{"compound": "Mn3GaO6", "space_group": "Ia-3", "method": "r²SCAN+U", "crystal density [g/cc]": 5.29, "energy relative to competing phases [meV/atom]": -6}
{"compound": "cubic BaSrNiWO6", "space_group": "F-43m", "method": "r²SCAN+U", "crystal density [g/cc]": 7.32, "energy relative to competing phases [meV/atom]": 9}
{"compound": "orthorhombic Gd3GaO6", "space_group": "Cmc21", "method": "DFT-r2SCAN", "crystal density [g/cc]": 7.64, "energy relative to competing phases [meV/atom]": -9, "cohesive energy (E_coh) [eV/atom]": 6.54}
{"compound": "YAB (YAl3(BO3)4)", "space_group": "R32", "experiment": "density = 3.72 g/cm³ (huntite type, single crystal)", "method": "DFT-r2SCAN", "crystal density [g/cc]": 3.74, "energy relative to competing phases [meV/atom]": -19, "cohesive energy (E_coh) [eV/atom]": 6.77}